First-principles data

GeSn (Pmma), on the lattice of SiSn; r2SCAN meta-GGA; D(E) averaged from about 0.2 eV below to about 0.2 eV above E$_F$ 0.044 states/eV per atom
Mg3B2N4 (P21/c); r2SCAN meta-GGA; ρ 2.73 g/cm3; formation energy with respect to competing phases 27 meV per atom; atomisation energy per atom 5.17 eV per atom
monolayer SnSe on Zr(0001); r2SCAN+rVV10 (remark: the sheet didn't stay whole); work of adhesion W$_{adh}$ for rigid separation 4.14 J m-2; contact work function 4.36 eV; ΔE$_{vac}$ on adding the sheet 0.239 eV
α-quartz GeO$_2$, defect pair of a substitutional P impurity at the Ge site and a substitutional Hf impurity at the Ge site (P$_\text{Ge}$–Hf$_\text{Ge}$); r2SCAN meta-GGA (remark: the host may rearrange around Hf_Ge–P_Ge(-1)); (+/-) transition level above the valence band 4.14 eV
Na$_2$La$_4$Ta$_2$S$_{11}$O (P1), at 1.5 GPa; DFT (PBEsol); softest optical mode frequency at q = 0 (negative if unstable) 42.65 1/cm; direction-averaged optical dielectric constant 8.561; orientationally averaged refractive index in the long-wavelength limit 2.926
Ba$_2$ReO$_5$ (Pnma); r2SCAN meta-GGA; VB1–VB2 splitting in the spin channel of the VBM 0.00 eV
VSiSe3 (R-3); r2SCAN+rVV10; maximum local magnetic moment 1.81 Bohr magnetons; μ$_{0M}$ 0.00 T; energy by which FM order is favored over the best competing order -19 meV per magnetic atom
MnCoNi2 (P4/mmm); r2SCAN meta-GGA; net spin moment 1.72 μ_B/atom
Pt6AgAuB2 (P6/mmm); r2SCAN meta-GGA; calculated SOC-corrected band gap 0.00 eV
Ag2AuGaF6 (C2/m); DFT (PBEsol); electron effective mass m* 0.95 m0
Sr3Pd2Sn4 (C2/m), (010) surface, ending in Sr3Pd2Sn4 over Sr3Pd2Sn4; r2SCAN meta-GGA; WF 3.56 eV
Cu$_3$S$_2$ (P-42$_1$m); r2SCAN meta-GGA; relative change in magnetic moment per unit volumetric strain, (dM/M)/(dV/V) 1.07; bulk modulus 101 GPa
Ag$_7$Pb$_3$ (C2/m), at 7.5 GPa; r2SCAN meta-GGA; longest Ag bond length in the first coordination shell 3.162 angstrom; ΔV/V$_0$ -8.085 %
BaSr3Zn2 (C2/m); r2SCAN meta-GGA; C$_{46}$ -0.8 GPa
AgInZrSe$_3$ (P2$_1$/m); r2SCAN+rVV10; C$_{44}$ 25.5 GPa; C$_{55}$ 16.4 GPa; C$_{66}$ 27.5 GPa; C$_{15}$ -1.5 GPa; C$_{25}$ 3.7 GPa; C$_{35}$ 10.8 GPa
Hf$_3$Zr$_3$FeAl$_2$ (P-62m); r2SCAN meta-GGA; Al 3p orbital occupancy per atom 2.4; centroid of the occupied Al 3p PDOS (E$_F$ = 0) -1.97 eV